First-principles data

When rhombohedral Sc₂Pt₃Al in R3̄m, rhombohedral is calculated with r2SCAN, the volume of the unit cell (hexagonal axes) is 304.1 Å³, the number of formula units Z is 3 and the volume per atom is 16.90 Å³.
We ran r2SCAN on rutile MgF₂ in P4₂/mnm, tetragonal and found that its cell volume (6 atoms) is 65.07 Å³.
We ran PET-OMat-S (machine-learned potential) on rhombohedral Ga₅N₂As₃ in R3m, rhombohedral and found that its unit cell volume (hexagonal axes, Z = 3) is 559.9 Å³ and its volume per atom is 18.66 Å³.
We ran LDA on monoclinic WPtS₂Se₂ in C2/m, monoclinic and found that its volume of the unit cell (Z = 2) is 229.0 Å³.